Computed values

Ta2VFe3 (10-10) in P63/mmc, 4.2 Å thick / PBEsol+DMFT / electronic heat capacity coefficient γ: 30.186 mJ/(mol K²)
MgTaRuIr in F-43m / PBEsol+DMFT / electronic heat capacity coefficient γ: 0.252 mJ/(mol K²)
MoSi2-type Ti2Pd / PBEsol+DMFT / electronic heat capacity coefficient γ: 5.121 mJ/(mol K²)
Sc3PtNi2 in P4/mmm / PBEsol+DMFT / electronic heat capacity coefficient γ: 9.408 mJ/(mol K²)
Co2LiGe in Fm-3m / PBEsol+DMFT / electronic heat capacity coefficient γ: 5.696 mJ/(mol K²)
BaNbAuAs2 in I-4m2 / PBEsol+DMFT / electronic heat capacity coefficient γ: 14.495 mJ/(mol K²)
ScNi2 in Fd-3m / PBEsol+DMFT / electronic heat capacity coefficient γ: 5.013 mJ/(mol K²)
Fe4IrAl5 in P4/mmm, +0.8% biaxial strain in the (001) plane / PBEsol+DMFT / electronic heat capacity coefficient γ: 47.42 mJ/(mol K²)
Fe2CuAl3 in P4/mmm / PBEsol+DMFT / electronic heat capacity coefficient γ: 17.484 mJ/(mol K²)
Sc2IrCo (110) in Fm-3m, 6.7 Å thick / PBEsol+DMFT / electronic heat capacity coefficient γ: 14.804 mJ/(mol K²)
Ba3Nb2SnO9 in P-3m1 / PBEsol+DMFT / electronic heat capacity coefficient γ: 23.49 mJ/(mol K²)
Zr2PdAl (110) in P4/mmm, 4.2 Å thick / PBEsol+DMFT / electronic heat capacity coefficient γ: 13.748 mJ/(mol K²)
TiRhNi2 in I4/mmm, in the TiRhCu2 lattice / PBEsol+DMFT / electronic heat capacity coefficient γ: 35.008 mJ/(mol K²)
Ti2Rh4Ni2B in I4/mmm / PBEsol+DMFT / electronic heat capacity coefficient γ: 22.590 mJ/(mol K²)
Nb2InC MAX phase / PBEsol+DMFT / electronic heat capacity coefficient γ: 4.272 mJ/(mol K²); vs measured: Sommerfeld coefficient = 12.6 mJ/(mol K²) (polycrystal, low-temperature heat capacity)
Sr2RhPtSi2 in P-4m2 / PBEsol+DMFT / electronic heat capacity coefficient γ: 5.196 mJ/(mol K²)
LaRuN2 in P3121 / PBEsol+DMFT / electronic heat capacity coefficient γ: 9.812 mJ/(mol K²)
ordered Ti2Sn0.5Si0.5N in P-6m2 / PBEsol+DMFT / electronic heat capacity coefficient γ: 6.080 mJ/(mol K²)
Pd3Mg in R-3m / PBEsol+DMFT / electronic heat capacity coefficient γ: 6.340 mJ/(mol K²)
Zr4CoGa3 in Pmm2 / PBEsol+DMFT / electronic heat capacity coefficient γ: 13.792 mJ/(mol K²)
PdB in I41/amd / PBEsol+DMFT / electronic heat capacity coefficient γ: 1.314 mJ/(mol K²)
La2Co17 in R-3m / PBEsol+DMFT / electronic heat capacity coefficient γ: 342.2 mJ/(mol K²)
YZrFeAl3 in R3m / PBEsol+DMFT / electronic heat capacity coefficient γ: 29.130 mJ/(mol K²)
Ca2Co5Ge4 in C2/m / PBEsol+DMFT / electronic heat capacity coefficient γ: 23.36 mJ/(mol K²)
CoNi2Se4 (001) in C2/m, 5.3 Å thick / PBEsol+DMFT / electronic heat capacity coefficient γ: 20.888 mJ/(mol K²)
Rh3Co2 in I4/mmm / PBEsol+DMFT / electronic heat capacity coefficient γ: 44.965 mJ/(mol K²)
V6CSb in R-3 / PBEsol+DMFT / electronic heat capacity coefficient γ: 29.424 mJ/(mol K²)
Mn3Fe2Co3 in Pmm2 / PBEsol+DMFT / electronic heat capacity coefficient γ: 46.376 mJ/(mol K²)
Ni3PdIn4 in Im-3m / PBEsol+DMFT / electronic heat capacity coefficient γ: 9.520 mJ/(mol K²)
Ti3Ni in Pm-3n / PBEsol+DMFT / electronic heat capacity coefficient γ: 20.372 mJ/(mol K²)
MoPt in P4/mmm / PBEsol+DMFT / electronic heat capacity coefficient γ: 5.186 mJ/(mol K²)
CaPbHfNbO6 in P4/nmm / PBEsol+DMFT / electronic heat capacity coefficient γ: 15.19 mJ/(mol K²)